[r2SCAN] Pd5InAl (P4/mmm): cell volume (7 atoms) = 112.5 Å³
[r2SCAN] OsSb4 (C2/m): volume of the conventional unit cell (10 atoms) = 267.0 Å³, volume per atom = 26.70 Å³
[r2SCAN] GdIr (Fm-3m): cell volume V = 183.9 Å³, number of atoms in the cell = 8
[PET-MAD-S 1.6 (machine-learned potential)] Pt3Li2 (P-3m1): volume of the conventional unit cell = 70.77 Å³, number of formula units Z = 1
[r2SCAN] K2MgPdF6 (Pmma): unit cell volume (20 atoms) = 285.4 Å³, volume per atom = 14.27 Å³
[r2SCAN0] alpha-Ta5Si3 (I4/mcm): unit-cell volume = 499.8 Å³, number of atoms in the cell = 32
[r2SCAN0] Al4N3P (Pm): unit cell volume = 98.44 Å³, number of atoms in the cell = 8
[PBEsol] Sr2ZrTiO6 (P4/mcc): conventional cell volume = 255.3 Å³, number of formula units Z = 2
[optPBE-vdW] Ra3BaO4 (Cmmm): volume of the unit cell = 374.2 Å³, number of formula units Z = 2
[WC] HfTa2C3 (Immm): cell volume V (Z = 2) = 136.6 Å³
[PBEsol] NbSb2 (C2/m): unit cell volume = 266.2 Å³, number of atoms in the cell = 12
[r2SCAN] Au4ZrO4 (C2/c): volume of the unit cell (36 atoms) = 571.3 Å³, volume per atom = 15.87 Å³
[r2SCAN+U] LiRuWO6 (P-421m): unit cell volume = 192.1 Å³, number of atoms in the cell = 18, volume per atom = 10.67 Å³
[r2SCAN] ordered Ge0.5Si2.5N4 (Pm): unit cell volume (14 atoms) = 149.8 Å³
[r2SCAN] Ag3Mn(NO3)F6 (P1): cell volume (Z = 1) = 176.5 Å³, volume per atom = 12.61 Å³
[MACE-MPA-0 (machine-learned potential)] AuZnAs (P-42m): conventional cell volume = 241.5 Å³, number of atoms in the cell = 12
[r2SCAN+rVV10] LiAlGe2As4 (I-4): unit cell volume = 359.4 Å³, number of formula units Z = 2
[PBEsol] NaAlSn2O6 (R3): unit cell volume (hexagonal axes, Z = 3) = 338.6 Å³, volume per atom = 11.29 Å³
[r2SCAN+rVV10] C6H4O2NCl (P-1): cell volume V = 297.1 Å³, number of atoms in the cell = 28, volume per atom = 10.61 Å³
[SOGGA] Ba2Ca2Cd2AsPBi2 (Cm): cell volume = 594.9 Å³, number of formula units Z = 2
[r2SCAN] Nb2CP (P63/mmc): unit cell volume = 109.1 Å³, number of formula units Z = 2
[WC] Mn3AlC (Pm-3m): unit cell volume = 53.72 Å³, number of formula units Z = 1
[PBEsol] Cr4FeIr4 (Imm2): volume of the conventional unit cell = 224.4 Å³, number of formula units Z = 2
[MACE-MPA-0 (machine-learned potential)] BaRuO3 (P63mc): conventional cell volume (10 atoms) = 154.2 Å³